Calculated properties

Crystal; Space group; Theory; Result
Mg₂Pt; I4/mcm; DFT-r2SCAN; "unit-cell volume 225.0 Å³; number of formula units Z 4"
YPt₂Si; Cmcm; DFT-r2SCAN; unit-cell volume (Z = 4) 296.0 Å³
Mg6TeSeO12; R-3; MACE-MPA-0+D3(BJ) (machine-learned potential); "unit-cell volume (hexagonal axes, Z = 3) 645.2 Å³; volume per atom 10.75 Å³"
BaZnS2O8; R-3; DFT-PBEsol; unit-cell volume (hexagonal axes, Z = 3) 451.2 Å³
Ga₃P₂As; F222; MACE-MPA-0 (machine-learned potential); "unit-cell volume 522.4 Å³; number of atoms in the cell 24"
S2O5F2; P-421c; r2SCAN+rVV10; "unit-cell volume 499.3 Å³; number of atoms in the cell 36"
GaAl₂BP₄; R3m; SCAN+rVV10; "unit-cell volume (hexagonal axes) 434.3 Å³; number of atoms in the cell 24"
Cu₃₂Cd₁₅PdO₆₄; P1; r2SCAN+U; "unit-cell volume 1191 Å³; number of atoms in the cell 112"